Simulation summary

| formula | space group | method | isochoric molar heat capacity at 50 K [J/(mol K)] | isochoric molar heat capacity at 100 K [J/(mol K)] | isochoric molar heat capacity at 200 K [J/(mol K)] | isochoric molar heat capacity at 298 K [J/(mol K)] | isochoric molar heat capacity at 600 K [J/(mol K)] | isochoric molar heat capacity at 1000 K [J/(mol K)] |
|---|---|---|---|---|---|---|---|---|
| rhombohedral Ca₃SF₃ | R-3, no. 148 | DFT (r2SCAN) | 23.8 | 82.6 | 140.0 | 157.5 | 170.1 | 172.9 |
| orthorhombic lithium phosphide LiP₅ | Pna2₁, no. 33 | DFT (r2SCAN) | 23.4 | 58.2 | 105.0 | 125.4 | 142.8 | 147.0 |
| orthorhombic silver scandium zirconium sulfide AgScZrS₄ | Imma, no. 74 | DFT (r2SCAN) | 42.0 | 93.8 | 143.5 | 158.9 | 170.8 | 172.9 |
| cubic silver tantalum sulfide Ag₃TaS₄ | P-43m, no. 215 | r2SCAN+rVV10 | 71.2 | 119.2 | 166.4 | 182.4 | 195.2 | 197.6 |